Simulation summary

SevenNet-l3i5 (machine-learned potential) run on Ga1 La1 O3 (Imma, no. 74) finished: unit cell volume = 243.4 Å³, number of atoms in the cell = 20, volume per atom = 12.17 Å³
PET-OMat-S (machine-learned potential) run on Mg3Cd2BeSe6 (P3m1) finished: conventional cell volume = 316.2 Å³, number of formula units Z = 1
PBEsol run on Cd2 Ga1 Li1 Se4 (I4̄, no. 82) finished: conventional cell volume (16 atoms) = 404.5 Å³
MACE-MPA-0 (machine-learned potential) run on Ca3 Co4 Ga2 (C2/m, no. 12) finished: volume of the conventional unit cell (Z = 2) = 343.0 Å³